Ru4TaHf3 (P4/mmm, No. 123) was studied in r2SCAN meta-GGA, where its NN Ta–Ru separation equals 2.74 Å and its NN Hf–Ru separation equals 2.78 Å.
Within r2SCAN meta-GGA, Ga3Zn5Ba2 (P-4m2, No. 115) is found to have a second-order elastic constant C11 of 95.6 GPa, a second-order elastic constant C12 of 17.7 GPa, a second-order elastic constant C13 of 41.9 GPa, a second-order elastic constant C33 of 66.9 GPa, a second-order elastic constant C44 of 33.8 GPa and a second-order elastic constant C66 of 17.0 GPa.
Sc6PdC4 (Cmcm) was studied in r2SCAN meta-GGA, where its ε_1 at 633 nm equals 6.4 and its Im(ε) at 633 nm equals 18.
Within r2SCAN meta-GGA, Ga2CuRh3Mg3 (P-62m, No. 189) is found to have an unscreened intraband plasma energy of 5.00 eV, a smallest principal Drude plasma energy ħω_p of 4.34 eV, a position of the lowest plasmon resonance of 14.39 eV, a plasmonic figure of merit −ε′/ε″ at 633 nm of 0.19, a solar absorptivity of the opaque material of 41 % and a luminous transmittance of a 10 nm thick film of 33 %.
Within r2SCAN with HSE06 band edges, TiRu on c-BN(110) (remark: this method failed its lab check) is found to have a Schottky barrier Φ_n of 2.98 eV and a Schottky barrier Φ_p of 2.80 eV.
Within r2SCAN+rVV10 with HSE06 band edges, a Pb (001) coating on baddeleyite-type ZrO2 (001) is found to have a Schottky barrier Φ_n of 1.07 eV.
Within r2SCAN+rVV10, ZrSbSe4 (C2/m, No. 12) is found to have a hyperbolic spectral bandwidth Δ(ħω) of 0.38 eV and an average imaginary part of the interband relative permittivity (800–2500 nm) of 4.3.
La8SbP3Te4 (R-3m, No. 166) was studied in r2SCAN+rVV10, where its mean energy of the filled antimony 5p states measured from the Fermi level equals -2.36 eV, its 3p orbital population per P atom (occupied states) equals 3.8, its mean energy of the filled phosphorus 3p states measured from the Fermi level equals -2.63 eV, its 5s orbital population per Te atom (occupied states) equals 1.6, its mean energy of the filled tellurium 5s states measured from the Fermi level equals -11.82 eV and its 5p orbital population per Te atom (occupied states) equals 4.4.
Within r2SCAN+rVV10 shifted to the HSE06 gap, C30H24CdN4O8 (P-1, No. 2) is found to have an E_onset (direct absorption, α = 1/μm) of 3.40 eV, a theoretical absorption onset energy minus bandgap of 0.04 eV, an E_onset (direct absorption, α = 10/μm) of 4.03 eV, an absorption coefficient at 589 nm from direct transitions of 0.00 per μm and an ideal solar cell efficiency η (thickness L = 0.5 μm, direct absorption) of 1.4 %.
Within r2SCAN meta-GGA, ReGd2C2 (Pnma, No. 62) is found to have an average Bader volume per Gd atom of 17.1 Å3, an average Bader volume per Re atom of 22.1 Å3 and an average Bader volume per C atom of 14.5 Å3.
FeB2 (P6/mmm) was studied in DFT-LDA, where its total magnetic moment per atom equals 0.0 μB/atom.
Cr2F5 (C2/c, No. 15) was studied in r2SCAN+U and HSE06, where its wavenumber of the most intense infrared band equals 571 cm^-1, its IR intensity of the most intense mode equals 866 km/mol, its total integrated IR intensity equals 2388 km/mol and its maximum polar-mode LO frequency ω_LO equals 729 cm^-1.